DFT results

Within SevenNet-0+D3(BJ) (machine-learned potential), trigonal Te (space group P3221) (-1% uniaxial strain along [1-100]) (remark: doubtful: this method may have relaxed the cell to another structure than the given one) is found to have an energy relative to the unstrained cell of 0.057 meV/atom and a uniaxial stress, positive in tension of -0.053 GPa. AlBaKF$_6$ (space group #156) was studied in r2SCAN meta-GGA, where its volume equals 14 Å³/atom.